First-principles data

[r²SCAN] Ba1 Pd4 Si4 [I4/m, tetragonal]: interband part of Im ε(ω) at a photon energy of 0.5 eV = 24, interband part of Im ε(ω) at a photon energy of 0.75 eV = 18, interband part of Im ε(ω) at a photon energy of 1 eV = 11, interband part of Im ε(ω) at a photon energy of 1.25 eV = 11, interband part of Im ε(ω) at a photon energy of 1.5 eV = 12, interband part of Im ε(ω) at a photon energy of 2 eV = 19
[r²SCAN] H1 O3 Sb1 [Fdd2, orthorhombic]: density = 4.05 g/cm^3, E_hull (compound itself excluded from the hull) = 25 meV atom⁻¹, cohesive energy of the solid = 3.96 eV atom⁻¹
[r2SCAN+U] V2P5O16 [P2/c]: V 3d projected DOS at the Fermi level (states/eV per V atom) = 1.32, P 3p projected DOS at the Fermi level (states/eV per P atom) = 0.009, O 2p projected DOS at the Fermi level (states/eV per O atom) = 0.051
[r2SCAN+rVV10] Cd2 Cl4 Cs3 F3 [Imm2, orthorhombic]: hole effective mass along [001] = 0.69 m_0, mh* along a = 5.7 m_0
[r2SCAN+rVV10] C7H7NO6Zn [C2/c]: elastic tensor component C44 = 10.6 GPa, elastic tensor component C55 = 6.5 GPa, elastic tensor component C66 = 32.8 GPa, elastic tensor component C15 = -2.0 GPa, elastic tensor component C25 = 0.1 GPa, elastic tensor component C35 = 1.0 GPa
[r²SCAN] As5 Zn6 [R-3c, rhombohedral]: density of states at the Fermi energy = 0.39 per eV per atom
[r2SCAN+rVV10] meridianiite (MgSO4·11H2O): average Bader charge of Mg = 1.78 e, average Bader charge of H = 0.64 e, average Bader charge of S = 4.08 e, average Bader charge of O = -1.32 e
[r2SCAN+U] Ca1 Fe2 H1 O9 P2 [Pbam, orthorhombic]: max. atomic-sphere spin moment ms = 3.99 Bohr magnetons, energy difference E_non-AM − EAM between the most stable non-altermagnetic and altermagnetic orders = -4.0 meV per magnetic atom